With r2SCAN+rVV10, we obtain for tetragonal GeNbTe [P4/nmm, No. 129] a Fermi-level DOS including spin-orbit effects of 0.48 per eV per atom. With r²SCAN, we obtain for orthorhombic PuGeON [Pmmn, No. 59] a Fermi-level DOS including spin-orbit effects of 0.51 per eV per atom. With r²SCAN, we obtain for Ti4Ta2NbMo2 [P-1] a Fermi-level DOS including spin-orbit effects of 1.14 per eV per atom. With r²SCAN, we obtain for monoclinic Y$_{8}$Pd$_{2}$Pt [C2/m, No. 12] a Fermi-level DOS including spin-orbit effects of 0.89 per eV per atom. Calculations on rhombohedral PtTe [R-3m, No. 166] with r2SCAN+rVV10 yield a Fermi-level DOS including spin-orbit effects of 0.50 per eV per atom. With r2SCAN+rVV10, we obtain for La3SnS2 [Immm] a Fermi-level DOS including spin-orbit effects of 0.38 per eV per atom. Calculations on hexagonal MoOs$_{3}$ [P6$_{3}$/mmc, No. 194] with r²SCAN yield a Fermi-level DOS including spin-orbit effects of 0.80 per eV per atom. Calculations on monoclinic ordered Ba$_{0.5}$Sr$_{0.5}$SbAs [Pm, No. 6] with r2SCAN+rVV10 yield a Fermi-level DOS including spin-orbit effects of 0.29 per eV per atom.